Computed values

Crystal & Symmetry & Case & Functional & Remark & Result & lab value \\
\hline
PdSr₄O₆ & R-3c, No. 167 & temperature: 300 K & r²SCAN & - & median free path of the heat carriers 20 nm; median group speed of heat-conducting phonon modes 2.8 km s⁻¹; median lifetime of heat-carrying phonons 6.4 ps & - \\
calcium carbodiimide (CaCN₂) & R-3m, No. 166 & - & r²SCAN & - & C 2p orbital occupancy per atom 1.9; centre of gravity of the occupied C 2p states with respect to the top of the valence band -4.67 eV; N 2p orbital occupancy per atom 4.2; centre of gravity of the occupied N 2p states with respect to the top of the valence band -3.04 eV & - \\
CaSrC₄N₄S₄ & C2, No. 5 & - & HSE & - & minimum optical phonon frequency ω_min at the Γ point (imaginary modes negative) 58.18 cm-1 & - \\
Rh₃CaGeSi & P-6m2, No. 187 & - & r²SCAN & - & interband contribution to ε_2 at 3 eV 7.6; interband contribution to ε_2 at 5 eV 6.5 & - \\
HgPt₄Ac(100) & F-43m, No. 216 & - & r²SCAN & - & work function φ 3.30 eV & - \\
Rh(001) on LaGaO3(120) (orthorhombic perovskite structure) & - & - & r²SCAN+rVV10 & this method failed a lab check: a work of adhesion's change between two substrates & separation work 1.79 J/m2; adhesion energy W_ad (capped at twice the metal's surface energy) 1.79 J/m2; equilibrium contact angle 115 ° & - \\
C₂₁H₁₄ClFO₂ & P-1, No. 2 & - & r²SCAN + SOC & - & spin splitting of the valence band 0.00 meV; valence-band spin-splitting strength α_v 0.00 eV Å; conduction-band spin splitting 0.00 meV; linear spin-splitting coefficient of the conduction band 0.00 eV Å & - \\
ZnNb₄GeC₂ & P-6m2, No. 187 & - & r²SCAN & - & electric field gradient V_zz at Zn -8.06 ×10²¹ V/m²; EFG asymmetry parameter η at the Zn site 0.00; size of the Zn NMR quadrupolar coupling C_Q 23.8 MHz; highest pure quadrupole resonance frequency of zinc 7.13 MHz; electric field gradient V_zz at Ge -14.2 ×10²¹ V/m²; EFG asymmetry parameter η at the Ge site 0.00 & - \\
vacancy-ordered double perovskite cesium hexaiodotellurate(IV) & - & missing Te atom & r²SCAN+rVV10 with HSE06 band edges & - & PL band width W(300 K) for electron capture by the +1 state 0.47 eV & - \\
SnLa₃O & Pm-3m, No. 221 & - & PBEsol + SOC & - & electrical resistivity at 300 K 33.0 μΩ cm & - \\
Ag3P11 & Cm & - & r²SCAN & - & maximum TSM electromechanical coupling k² 0.4 %; max. e31,f (clamped film) 0.17 C/m2; maximum energy harvesting figure of merit 0.3 GPa & - \\
LiNiAcF6 & P312 & - & r²SCAN+U shifted to the HSE06 gap & - & real part of the refractive index at 589 nm with the electric field perpendicular to c 1.51; refractive index along the c axis at 589 nm 1.52 & - \\
VMoS₂Se₂ & P-6m2, No. 187 & - & rMS-RPBEl & doubtful: it includes the strain energy of another functional's geometry & E_form -0.68 eV atom⁻¹ & - \\
InTlF₂ & P4mm, No. 99 & - & r²SCAN+rVV10 & - & hole eff. mass (ab plane) 1.2 m₀; hole effective mass along the c axis 0.30 m₀ & - \\
MoCs₂F₇ & C2/c, No. 15 & - & r²SCAN+U & - & E_form -2.92 eV atom⁻¹ & - \\
NiCoSe4 & C2/m & - & r²SCAN+rVV10 & - & density of states at the Fermi energy 0.34 per eV per atom & - \\
VNiO₄ & P2/c, No. 13 & -0.75% uniaxial deformation along [010] & PBEsol+DMFT & - & largest screened d-shell local moment in the paramagnetic phase 0.830 μ_B; max. d-shell μ_inst 1.398 μ_B; quasiparticle mass enhancement factor m*/m_b 2.890 & - \\
AlGa₂RuSc₃Ge₂ & Amm2, No. 38 & - & r²SCAN & - & average net Bader charge per Sc atom 1.54 e; average net Bader charge per Ru atom -2.24 e; average net Bader charge per Ga atom -0.14 e; average net Bader charge per Al atom 1.53 e; average net Bader charge per Ge atom -1.82 e & - \\
As₆O₁₃ & P2₁/m, No. 11 & - & r²SCAN & - & energy above the convex hull 166 meV atom⁻¹; cohesive energy 3.91 eV atom⁻¹; theoretical density 5.06 g/cm³ & - \\
TiTl₂F₆ & P-3m1, No. 164 & - & r²SCAN & - & ratio of bulk to shear moduli (K/G) 3.07; longitudinal speed of sound 2.76 km s⁻¹; transverse acoustic velocity 1.31 km s⁻¹; average speed of sound 1.48 km s⁻¹; Debye temp. 174 K; theoretical minimum κ_L 0.47 W m-1 K-1 & - \\
RhPd5Pt4 & C2/m & - & r²SCAN & - & average net Bader charge per Rh atom 0.24 e; average net Bader charge per Pd atom 0.06 e; average net Bader charge per Pt atom -0.14 e & - \\
CdGe0.375Si0.625P2 & I-42d & random alloy & r²SCAN & - & average volume per atom 21.7 Å3/atom & - \\
PtTa₅ & Cmmm, No. 65 & - & HSE & - & minimum optical phonon frequency ω_min at the Γ point (imaginary modes negative) 81.45 cm-1 & - \\
lithium aluminium oxide (LiAlO₂) & I-42d, No. 122 & - & GGA-PBEsol & - & minimum optical phonon frequency ω_min at the Γ point (imaginary modes negative) 290.9 cm-1; average high-frequency dielectric constant 2.871; zero-frequency electronic refractive index (directional average) 1.694; birefringence n_∥ − n_⊥ relative to the optic axis 0.021 & LiAlO2 (orthorhombic, Pna21): refractive index = 1.615 (at 589 nm, greatest principal value) \\